Calculated properties

Within MACE-MPA-0 (machine-learned potential), Ga4CdS7 [C2/c] is found to have a formation energy of -0.64 eV per atom.
ordered PbGe0.5Sn0.5 [P3m1] was studied in r²SCAN+SOC, where its formation energy equals 0.20 eV per atom.
Zn2Rh3Mo [P4/mmm] was studied in r²SCAN, where its formation energy equals -0.36 eV per atom.
Within r²SCAN, CrB-type TaB is found to have a formation energy of -0.88 eV per atom.
In3MgCa4 [R-3m] was studied in r²SCAN, where its formation energy equals -0.48 eV per atom.
C8H12O2 [P21] was studied in r²SCAN+rVV10, where its formation energy equals -0.25 eV per atom.
Within r²SCAN, KNdS2O8 [P-1] is found to have a formation energy of -2.26 eV per atom.
Pb4GeSe3Te2 [R3m] was studied in HSE06, where its formation energy equals -0.43 eV per atom.
TlNO3-III [Pnma] was studied in r²SCAN, where its formation energy equals -0.59 eV per atom. In the lab, TlNO3 (Pnma) shows a formation enthalpy of -58.01 kcal/mol (298 K).
AgCo3La3 [P63/m] was studied in r²SCAN, where its formation energy equals 0.01 eV per atom.
Within AM05, Ti3WC4 [P-6m2] is found to have a formation energy of -0.12 eV per atom.
WCoGdNaO6 [P21] was studied in r²SCAN, where its formation energy equals -2.50 eV per atom.
Within r²SCAN+rVV10, PuInNa2I6 [R3] is found to have a formation energy of -1.22 eV per atom.
Within r²SCAN, VCr2Se4 [C2/m] is found to have a formation energy of -0.92 eV per atom.
Within SOGGA, BiBaLi2P [I4mm] is found to have a formation energy of -0.70 eV per atom.
Within r²SCAN, YAsTe [Pnma] is found to have a formation energy of -1.34 eV per atom.